Calculated properties

Mg₃Ag₅In (P6₃/mcm) was studied in r2SCAN meta-GGA, where its energy above the ground-state hull equals 48 meV per atom, its atomization energy per atom equals 2.56 eV/atom, its N(E_F) equals 0.24 per eV per atom, its unenhanced Sommerfeld coefficient γ equals 5.04 mJ/(mol K²) and its calculated density equals 7.31 g/cc.

Within r2SCAN meta-GGA, MnPd₁₂Bi₃ (P4/mmm) is found to have an energy above the ground-state hull of 4 meV per atom, an atomization energy per atom of 3.98 eV/atom, a N(E_F) of 0.25 per eV per atom, an unenhanced Sommerfeld coefficient γ of 9.4 mJ/(mol K²), a calculated density of 12.22 g/cc and an energy of formation including the spin-orbit interaction of -0.231 eV/atom.

Within r2SCAN meta-GGA, Li₃SmSb₂ (P3̄m1) (remark: 4f levels left out) is found to have an energy above the ground-state hull of 0.0 meV per atom, a N(E_F) of 0.016 per eV per atom, an unenhanced Sommerfeld coefficient γ of 0.24 mJ/(mol K²), a calculated density of 5.24 g/cc and an energy of formation including the spin-orbit interaction of -0.990 eV/atom.

Within r2SCAN meta-GGA, LaIr₂Zn₃ (P6/mmm) is found to have an energy above the ground-state hull of 0.0 meV per atom, an atomization energy per atom of 4.34 eV/atom, a N(E_F) of 0.39 per eV per atom, an unenhanced Sommerfeld coefficient γ of 5.46 mJ/(mol K²), a calculated density of 11.25 g/cc and an energy of formation including the spin-orbit interaction of -0.555 eV/atom.